Computed values

We ran r²SCAN on Y4SiTeS2 (space group P2/m) and found that its absorptive part ε2 of the interband dielectric function averaged from 800 to 2500 nm is 7.8.

When RbAlThSe4 (space group P21/m) is calculated with r²SCAN+rVV10, the energy above the convex hull is 32 meV/atom, the cohesive energy is 4.72 eV per atom, the density is 5.29 g/cm^3 and the E_form (SOC) is -1.614 eV per atom.

When SrGeO3 (space group P21/c) is calculated with r²SCAN, the elastic modulus c46 is 14.1 GPa.

When C4H2Cl2N4O2 (space group C2/c) is calculated with r²SCAN+rVV10, the electron m* (∥ a) is 4.2 m₀ and the me*[010] is 8.0 m₀.

We ran r²SCAN on Gd2IrO6 (space group P212121) (for T = 300 K) and found that its phonon frequency at 50% of cumulative κ_lat (grain size 100 nm) is 51 cm^-1 and its phonon frequency at 90% of cumulative κ_lat (grain size 100 nm) is 125 cm^-1.

When the (110) surface of Ti5NbCo4 (space group P4/mmm) (6.3 Å film) is calculated with optB88-vdW, the vacuum work function is 3.8 eV.

When Ba2PbGeO6 (space group P21) is calculated with GGA-PBEsol, the Hill shear modulus is 25.26 GPa, the aggregate Young's modulus Y (VRH) is 65.86 GPa, the polycrystalline Poisson's ratio ν (Hill average) is 0.303, the aggregate compressional wave velocity VP is 3.862 km/s and the isotropic aggregate VS is 2.051 km/s.

When RbKAgF6 (space group Cm) is calculated with r²SCAN (remark: without LO-TO splitting), the ω_max(Γ) is 584 cm^-1.

We ran DD-r²SCANH with spin-orbit coupling on Ga2SiTe (space group I-42d) and found that its calculated Eg is 1.3 eV.

When RbHgPuSe3 (space group Cmcm) is calculated with HSE, the calculated Eg is 1.7 eV.

We ran DD-RSH-CAM on Na2AcLuSe4 (space group P2/m) and found that its calculated smallest direct gap is 3.416 eV.

We ran r²SCAN on Ba2Sc8Mg3Ir5 (space group I4/mmm) and found that its formation enthalpy is -0.6 eV per atom.

We ran r²SCAN on Pu3As2N2 (space group C2/m) and found that its distance between the nearest plutonium and nitrogen atoms is 2.15 Å and its distance between the nearest plutonium and arsenic atoms is 2.86 Å.

We ran r²SCAN+rVV10 shifted to the HSE06 gap on C9H14Cl3HgN (space group Ama2) and found that its refractive index at 589 nm for light polarized along a is 1.63, its refractive index at 589 nm for light polarized along b is 1.84 and its c-axis refractive index at 589 nm is 1.81.

We ran MEAM (force field) on the (001) surface of TiNiAl2 (space group Cmcm) (12.5 Å film) and found that its surface energy γ is 1.9 J/m^2.

When YPt4Zn8 (space group I4/mmm) is calculated with r²SCAN, the electronic density of states at the Fermi level N(EF) is 0.37 per eV per atom.

When CB electrons in Zn4(P2S6)3 (space group C2/m) is calculated with r²SCAN + SOC, the maximum power factor divided by relaxation time at 300 K is 6.5 ×10¹⁰ W/(m K² s), the maximum power factor divided by relaxation time at 600 K is 6.6 ×10¹⁰ W/(m K² s) and the maximum power factor divided by relaxation time at 900 K is 5.5 ×10¹⁰ W/(m K² s).

When LiLaTi2O6 (space group Amm2) is calculated with GGA-PBEsol, the density is 4.848 g/cm^3, the mean distance to the closest neighbouring atom is 1.956 Å, the a-axis lattice constant is 7.727 Å, the cell length b is 5.428 Å, the cell parameter along the c axis is 5.513 Å and the average of the 12 shortest interatomic distances from the Li site is 2.770 Å.

When TiMoGe2Si2 (space group F222) is calculated with r²SCAN, the Debye temperature from elastic constants is 552.1 K.

When Bi2Te (space group P-3m1) is calculated with G₀W₀@HSE06 with spin-orbit coupling, the signed inversion gap at the G0W0 level (negative when bands are inverted) is -0.79 eV, the G₀W₀ margin of the topological class is 0.02 eV and the lasting inversion energy from one-shot GW is -0.02 eV.

We ran PBEsol+DMFT on Fe3PbSn2 (space group P6/mmm) (remark: not the ground state) and found that its max. long-lived d moment (PM state) is 1.447 Bohr magnetons, its largest instantaneous d-shell magnetic moment is 2.122 Bohr magnetons and its effective mass enhancement is 3.540.

We ran r²SCAN on V2Co9Pd (space group P4/mmm) and found that its mean V Bader volume is 9.3 Å^3, its mean Co Bader volume is 11.5 Å^3 and its mean Pd Bader volume is 14.9 Å^3.

We ran r²SCAN on Sc5HfN4 (space group C2/m) and found that its distance between the nearest scandium and nitrogen atoms is 2.19 Å and its distance between the nearest hafnium and nitrogen atoms is 2.25 Å.

When NbCo3Ge2 (space group P4/mmm) is calculated with GGA-PBEsol, the a-axis lattice constant is 2.822 Å, the cell parameter along the c axis is 9.288 Å, the density is 9.317 g/cm^3 and the mean distance to the closest neighbouring atom is 2.459 Å.

We ran LDA on Ni8N (space group Fm-3m) (+1.5% axial strain in the [001] direction) and found that its net spin moment is 0.2 Bohr magnetons per atom.

We ran r²SCAN+U on Ba2FePtO6 (space group Fm-3m) and found that its R(450 nm) is 21 %, its R(550 nm) is 24 %, its R(633 nm) is 24 % and its R(650 nm) is 23 %.

When ordered CuTe0.5Se1.5 (space group Cc) is calculated with HSE, the calculated direct gap Eg^dir is 1.50 eV, the bandgap calculated with spin–orbit coupling (SOC) is 0.98 eV and the calculated Eg^dir (with SOC) is 1.37 eV.

When Ti4FeCo5 (space group P4/mmm) is calculated with r²SCAN, the Fe-site Vzz is -0.14 ×10²¹ V/m² and the Fe-site field-gradient asymmetry parameter is 0.00.

When K6SBr2Cl2 (space group C2/m) is calculated with r²SCAN+rVV10, the distance between the nearest potassium and sulfur atoms is 2.97 Å, the distance between the nearest potassium and chlorine atoms is 3.08 Å and the distance between the nearest potassium and bromine atoms is 3.29 Å.

We ran HSE on Sr4YSc7O16 (space group Pm) (remark: doubtful: the cell isn't fully relaxed) and found that its formation enthalpy is -3.5 eV per atom.

When ScMgCuGa (space group F-43m) is calculated with r²SCAN, the spectral position of the reflectivity minimum is 460 nm and the reflectivity at the dip is 39 %.

When CaCuPdF6 (space group P42nm) is calculated with r²SCAN+U, the calculated direct gap Eg^dir is 1.89 eV.